DFT results

Task: estimate the DFT (r2SCAN) result for NiRhCu (space group P21/m).
Answer: E above hull 45 meV atom⁻¹, cohesive energy per atom 4.62 eV atom⁻¹, electronic density of states at the Fermi level N(E_F) 0.86 per eV per atom, unrenormalized Sommerfeld coefficient γ_0 6.09 mJ/(mol K²) and density 10.29 g/cm³